Simulation summary

| crystal | symmetry | functional | remark | result |
|---|---|---|---|---|
| Co₃TiHfGeSi₃ | Pm | MACE-MPA-0 (machine-learned potential) | doubtful: it relaxed to a cell whose proportions differ from the given one's by over 8% | volume of the conventional unit cell 122.7 Å³; number of atoms in the cell 9 |
| Mg₄Ca₃ | P6₃/m | DFT-PBEsol | - | volume of the conventional unit cell 414.6 Å³; number of atoms in the cell 14 |
| Sb₂N₅F₁₁ | C2/c | r2SCAN+rVV10 | - | volume of the conventional unit cell 2017 Å³; number of atoms in the cell 144; volume per atom 14.01 Å³ |
| GaRhFe₆N₂ | R3̄m | DFT (r2SCAN) | - | volume of the conventional unit cell (hexagonal axes, 30 atoms) 336.9 Å³ |
| VCu₃O₆ | Cmc2₁ | r2SCAN+U | - | volume of the conventional unit cell (Z = 4) 499.2 Å³; volume per atom 12.48 Å³ |
| Pb2HfTiO6 | R3m | DFT-PBEsol | - | volume of the conventional unit cell (hexagonal axes) 393.2 Å³; number of atoms in the cell 30 |
| SiGeC₁₄ | Imm2 | PET-OMat-S (machine-learned potential) | - | volume of the conventional unit cell 227.5 Å³; number of formula units Z 2; volume per atom 7.111 Å³ |
| Y2AlSi2 | C2/m | DFT-PBEsol | - | volume of the conventional unit cell (10 atoms) 198.4 Å³ |
| KCs₃O | P6₃/mmc | DFT-PBE | - | volume of the conventional unit cell 664.0 Å³; number of atoms in the cell 10 |
| Cu₉Sb₃BTe₁₂ | R3 | DFT (r2SCAN) | - | volume of the conventional unit cell (hexagonal axes, 75 atoms) 2026 Å³; volume per atom 27.02 Å³ |
| BiLiRb₂ | Cmcm | SevenNet-0+D3(BJ) (machine-learned potential) | - | volume of the conventional unit cell (16 atoms) 642.7 Å³ |
| In₂Ba₃O₆ | I4/mmm | DFT (r2SCAN) | - | volume of the conventional unit cell (22 atoms) 382.4 Å³ |
| wurtzite aluminum antimonide | - | PET-OMAD-S (machine-learned potential) | - | volume of the conventional unit cell 116.5 Å³; number of atoms in the cell 4 |
| zirconium silicate | P4/nbm | DFT-PBEsol | - | volume of the conventional unit cell 116.0 Å³; number of atoms in the cell 12; volume per atom 9.664 Å³ |
| Ag2ZnSiS2Se2 | Fmm2 | r2SCAN+SOC | - | volume of the conventional unit cell 716.7 Å³; number of atoms in the cell 32 |
| CaLaPt2In4 | Amm2 | DFT (r2SCAN) | - | volume of the conventional unit cell 372.3 Å³; number of atoms in the cell 16 |